Al3Pd4 (space group R-3, no. 148) by r2SCAN meta-GGA -> EFG Vzz (Al) -0.76 ×10²¹ V/m², Al-site field-gradient asymmetry parameter 0.44, magnitude of e²qQ/h at the Al site 2.68 MHz, frequency of the uppermost Al NQR line 0.778 MHz
F8K2Mn3 (space group C2/m, no. 12) by r2SCAN+U -> net magnetization 0.81 T
Ir4NaP12 (space group Im-3, no. 204) by r2SCAN meta-GGA -> Fermi-level DOS projected onto Ir 5d orbitals (per eV per Ir atom) 0.40, Fermi-level DOS projected onto P 3p orbitals (per eV per P atom) 0.30
MoNi5 (space group P-62m, no. 189) by PET-OMat-S (machine-learned potential) -> frequency of the lowest Γ-point optical mode (negative values denote imaginary frequencies) 148.7 cm-1
MgSSc2 (space group R-3m, no. 166) by r2SCAN meta-GGA -> lightness in the CIE L*a*b* color space 77, CIELAB red-green coordinate a* -2, CIELAB yellow-blue coordinate b* -2, CIELAB chroma 3
GaIrS3 (space group P2_1/m, no. 11), at 600 K by r2SCAN+rVV10 -> intragrain lattice thermal conductivity along a for a grain size of 100 nm 3.3 W/(m K), intragranular κ_lat along the b axis (grain size 100 nm) 9.7 W/(m K), κL along c in a single 100 nm grain 0.51 W/(m K)
SrAu2F12 (space group P-4m2), electrons by r2SCAN with spin–orbit coupling -> Seebeck coefficient (1e+18 cm⁻³ doping, 900 K) -772 μV/K, Seebeck coefficient (1e+19 cm⁻³ doping, 900 K) -574 μV/K, Seebeck coefficient (1e+20 cm⁻³ doping, 900 K) -376 μV/K, Seebeck coefficient (1e+21 cm⁻³ doping, 900 K) -185 μV/K
P2S6Zn2 (space group C2/m, no. 12) by r2SCAN+rVV10 -> elastic tensor component C46 -3.4 GPa